Values from experiment

Researchers measured GaSb (F-43m, 8 atoms per cell, 300 K) and found that its volume of the conventional unit cell is 226.3 Å³.